DFT (r2SCAN) run on La6Ag2N (P21/c) finished: energy above the hull (EAH) = 29 meV per atom, crystal binding energy relative to isolated atoms = 4.24 eV per atom, electronic density of states at the Fermi level N(E_F) = 0.89 per eV per atom, unrenormalized Sommerfeld coefficient γ_0 = 18.90 mJ/(mol K²), ρ_calc = 6.50 g/cc